| Crystal | Space group | Functional | Reflectance at 450 nm [%] | Reflectance at 550 nm [%] | Reflectance at 633 nm [%] | Reflectance at 650 nm [%] |
|---|---|---|---|---|---|---|
| Mo1 Ru7 | P-6m2 | r2SCAN meta-GGA | 70 | 69 | 68 | 68 |
| Ag2 Al5 La1 | Immm | r2SCAN meta-GGA | 62 | 65 | 61 | 61 |
| Ag3 Ba1 Sn1 | Imma | r2SCAN meta-GGA | 53 | 56 | 61 | 61 |
| Ce2 P1 S1 | I4_1/amd | r2SCAN meta-GGA | 25 | 23 | 23 | 22 |
| Pd2AuIn | Fm-3m | r2SCAN meta-GGA | 46 | 53 | 60 | 61 |
| In1 Mg3 Sr2 | R-3m | r2SCAN meta-GGA | 50 | 69 | 71 | 70 |
| Au1 Cr1 Cu1 Mn1 | I-4m2 | r2SCAN meta-GGA | 50 | 50 | 51 | 51 |
| Ag1 Mn1 Ti2 | P4/mmm | r2SCAN meta-GGA | 55 | 54 | 56 | 56 |
| Ca4 S5 Y1 | I4/mmm | r2SCAN meta-GGA | 12 | 8 | 5 | 4 |
| Ba1 Pt1 Sn1 Zn2 | I4mm | r2SCAN meta-GGA | 56 | 67 | 64 | 64 |
| Ca1 Ni2 Sb2 | C2/m | r2SCAN meta-GGA | 34 | 42 | 52 | 53 |
| Ti2MnFePt2Ga2 | P-4m2 | r2SCAN meta-GGA | 50 | 50 | 50 | 50 |
| Ga2 La1 Y1 Zn2 | P3m1 | r2SCAN meta-GGA | 49 | 52 | 56 | 57 |
| Ca2AuGa5 | Cmcm | r2SCAN meta-GGA | 60 | 60 | 63 | 64 |
| N1 U1 | R-3m | r2SCAN meta-GGA | 41 | 52 | 46 | 45 |
| Al1 Hf1 Zr2 | P4/mmm | r2SCAN meta-GGA | 59 | 59 | 55 | 56 |
| Ba1 In2 Pd1 Zn1 | P4/nmm | r2SCAN meta-GGA | 46 | 69 | 70 | 71 |
| Au1 Ga1 Pt1 | Imm2 | r2SCAN meta-GGA | 55 | 56 | 60 | 60 |
| Y2Ru2Ga | Immm | r2SCAN meta-GGA | 52 | 52 | 49 | 49 |
| In1 Pt12 Sn3 | P4/mmm | r2SCAN meta-GGA | 60 | 65 | 63 | 63 |
| Cu3 Se1 Te2 | Imm2 | r2SCAN meta-GGA | 16 | 76 | 83 | 85 |
| In4 Mg1 Sr5 | P4/mmm | r2SCAN meta-GGA | 60 | 60 | 60 | 61 |
| In1 Pd3 Sb2 | Cmcm | r2SCAN meta-GGA | 56 | 64 | 65 | 65 |
| As3 Ca1 Fe5 | P2_1/m | r2SCAN meta-GGA | 44 | 47 | 49 | 50 |
| Al4 La2 Pd3 Zn1 | P-4m2 | r2SCAN meta-GGA | 52 | 57 | 61 | 63 |
| CaMg2Au4Zn | R-3m | r2SCAN meta-GGA | 69 | 66 | 69 | 71 |
| Ag1 Au1 La1 | Pmma | r2SCAN meta-GGA | 49 | 53 | 63 | 66 |
| Ag2 Ba1 Ga4 Pd1 | R-3m | r2SCAN meta-GGA | 54 | 57 | 61 | 60 |
| Co1 O6 Sr2 Ti1 | P4/mmm | r2SCAN+U | 15 | 29 | 33 | 33 |
| Rh1 Zr8 | I4/mmm | r2SCAN meta-GGA | 53 | 53 | 63 | 64 |
| Cu1 Mg8 Pd2 | C2/m | r2SCAN meta-GGA | 69 | 79 | 80 | 80 |
| FeNi2Al3 | P4/mmm | r2SCAN meta-GGA | 38 | 52 | 53 | 53 |